Calculations on rock-salt niobium(IV) carbide (NbC) (space group Fm-3m) with PET-OMAD, quasi-harmonic to first order, at constant pressure, on a structure that the potential relaxed and DFT didn't yield a constant-pressure heat capacity at 300 K from a machine-learning potential of 38.6 J/(mol K). Measurements on it find a heat capacity of 8.92 cal/(mol K) (298 K).
With a learned potential, harmonic, at constant volume, on a structure that the potential relaxed and DFT didn't, we obtain for rhombohedral NbSeBr (space group R3m) a lattice specific heat Cv at 298 K (harmonic phonons, ML potential) of 69.3 J/(mol K).